DFT results

[DFT-HSE06] tetragonal SnTi2 in I4/mmm, No. 139, +3.6% [001]/[100] shear strain: density of states within about 0.2 eV of the Fermi level = 0.753 states/eV per atom, mean Fermi velocity = 2.263 10⁵ m/s, energy relative to the unstrained cell = 6.605 meV/atom, shear stress = 3.308 GPa
[DFT-r2SCAN] tetragonal In2Ca2Sr2N in I4_1/amd, No. 141, (110)-oriented surface, 9.1 Å thin film: density of states within about 0.2 eV of the Fermi level = 0.361 states/eV per atom
[DFT-r2SCAN] L10 PtV, (001) in-plane biaxial strain of +2%: density of states within about 0.2 eV of the Fermi level = 0.731 states/eV per atom, mean Fermi velocity = 4.234 10⁵ m/s, energy relative to the unstrained cell = 18.07 meV/atom, mean in-plane stress, positive in tension = 9.389 GPa
[DFT-r2SCAN] half-Heusler InLiGe: density of states within about 0.2 eV of the Fermi level = 0.009 states/eV per atom, shear modulus (Hill average) = 41.56 GPa, Young's modulus (Hill average) = 98.00 GPa, elastic constant C11 = 99.21 GPa, elastic constant C12 = 26.71 GPa, elastic constant C44 = 45.53 GPa
[optB88-vdW] rhombohedral Zn3Sr2Ge in R-3m, No. 166: density of states within about 0.2 eV of the Fermi level = 0.555 states/eV per atom
[rev-vdW-DF2] WTi2S6 in C2/m: density of states within about 0.2 eV of the Fermi level = 0.479 states/eV per atom
[DFT (LDA)] tetragonal Ga2Al4FeSc2 in I4/mmm, No. 139, constrained to the Sc2FeAl4Si2 lattice: density of states within about 0.2 eV of the Fermi level = 0.477 states/eV per atom
[DFT-r2SCAN] monoclinic SnHgPb2Se4 in P2/m, No. 10: density of states within about 0.2 eV of the Fermi level = 0.112 states/eV per atom
[BLYP] cubic Zn2Zr in Fd-3m, No. 227, constrained to the ZrCo2 lattice: density of states within about 0.2 eV of the Fermi level = 0.993 states/eV per atom
[MS-B86bl] tetragonal SnAlPt2Ca in P4/nmm, No. 129: density of states within about 0.2 eV of the Fermi level = 0.562 states/eV per atom
[DFT-r2SCAN] tetragonal CoRu5Ta2 in P4/mmm, No. 123, (100) in-plane biaxial strain of +1.5%: density of states within about 0.2 eV of the Fermi level = 1.099 states/eV per atom, energy relative to the unstrained cell = 6.740 meV/atom, mean in-plane stress, positive in tension = 4.991 GPa
[PBEsol+SOC] orthorhombic Ir2SrB2 in Fddd, No. 70: density of states within about 0.2 eV of the Fermi level = 0.185 states/eV per atom
[vdW-DF2] Ca2Cu3Si in R-3m: density of states within about 0.2 eV of the Fermi level = 0.508 states/eV per atom
[HISS] tetragonal AgTiHf2 in P4/mmm, No. 123: density of states within about 0.2 eV of the Fermi level = 0.462 states/eV per atom, mean Fermi velocity = 3.146 10⁵ m/s
[MS-PBEl] η-Hf3N2 in R-3m: density of states within about 0.2 eV of the Fermi level = 0.286 states/eV per atom
[DFT-PBEsol] tetragonal Al4RhRu3 in I4/mmm, No. 139, (100)-oriented surface, 8.4 Å thin film: density of states within about 0.2 eV of the Fermi level = 0.768 states/eV per atom